{"formula": "NiTiY", "sg": "No. 129", "xc": "r²SCAN, harmonic, at constant volume", "lattice specific heat at 298 K in the harmonic approximation (r2SCAN) [J/(mol K)]": 70.5}
{"formula": "MgP2Zn2", "sg": "No. 164", "xc": "r²SCAN, harmonic, at constant volume", "lattice specific heat at 298 K in the harmonic approximation (r2SCAN) [J/(mol K)]": 114.5}
{"formula": "CaO6SrTi2", "sg": "No. 146", "xc": "r²SCAN, harmonic, at constant volume", "lattice specific heat at 298 K in the harmonic approximation (r2SCAN) [J/(mol K)]": 196}
{"formula": "Al6CoGa2", "sg": "No. 189", "xc": "r²SCAN, harmonic, at constant volume", "lattice specific heat at 298 K in the harmonic approximation (r2SCAN) [J/(mol K)]": 204.3}
{"formula": "In4KNa8", "sg": "No. 139", "xc": "r²SCAN, harmonic, at constant volume", "lattice specific heat at 298 K in the harmonic approximation (r2SCAN) [J/(mol K)]": 317}
{"formula": "Be2SbI", "sg": "I-42d", "xc": "r²SCAN, harmonic, at constant volume", "lattice specific heat at 298 K in the harmonic approximation (r2SCAN) [J/(mol K)]": 85.6}
{"formula": "Be2Ga2O5", "sg": "Ima2", "xc": "r²SCAN, harmonic, at constant volume", "lattice specific heat at 298 K in the harmonic approximation (r2SCAN) [J/(mol K)]": 146.7}
{"formula": "Be4SiO3N2", "sg": "I-4m2", "xc": "r²SCAN, harmonic, at constant volume", "lattice specific heat at 298 K in the harmonic approximation (r2SCAN) [J/(mol K)]": 126}